Calculated properties

crystal, space group, functional, result
AlGa3P3N, "Amm2, No. 38", GFN1-xTB (tight binding), conventional cell volume (16 atoms) 318.6 Å³
Ni3Fe3Sb4, "P-3m1, No. 164", r²SCAN+rVV10, volume of the unit cell (80 atoms) 1334 Å³
CuAu12Zn7, R-3, r²SCAN, "unit-cell volume (hexagonal axes, 60 atoms) 1004 Å³"
zinc tin trioxide, "R3c, No. 161", GGA-PBE, volume of the conventional unit cell (hexagonal axes) 352.6 Å³; number of atoms in the cell 30; volume per atom 11.75 Å³
LaOBr, P4/nmm, HSE, unit cell volume 141.8 Å³; number of atoms in the cell 6; volume per atom 23.64 Å³
Bi2Pb4IBr, "P2/m, No. 10", r²SCAN, unit cell volume 291.3 Å³; number of formula units Z 1; volume per atom 36.41 Å³
hexagonal lanthanum trichloride, "P6_3/m, No. 176", GGA-PBE, volume of the conventional unit cell (Z = 2) 218.5 Å³
InAgNi, "F-43m, No. 216", HSE, cell volume V 222.5 Å³; number of atoms in the cell 12
Ge2Sn7C, "R3m, No. 160", GGA-PBEsol, volume of the conventional unit cell (hexagonal axes) 852.4 Å³; number of formula units Z 3
digallium monosulfide, "P-3m1, No. 164", HSE06+D3, volume of the conventional unit cell (3 atoms) 53.22 Å³; volume per atom 17.74 Å³
GaAg2Y2, "Cmmm, No. 65", HSE, cell volume (Z = 2) 225.7 Å³
CoLa2Ge, "R3m, No. 160", PET-OMat-S (machine-learned potential), "unit cell volume (hexagonal axes, Z = 3) 350.7 Å³"
α-sodium monouranate, -, MACE-MPA-0 (machine-learned potential), unit cell volume (Z = 2) 204.1 Å³
Zn2Hg2S3Te, "P3m1, No. 156", GGA-PBEsol, unit cell volume 193.2 Å³; number of formula units Z 1
ScCu2, I4/mmm, PET-MAD-S 1.6 (machine-learned potential), unit cell volume (6 atoms) 89.52 Å³
RbTb2Ag3Te5, Cmcm, r²SCAN+rVV10, cell volume 1327 Å³; number of atoms in the cell 44; volume per atom 30.16 Å³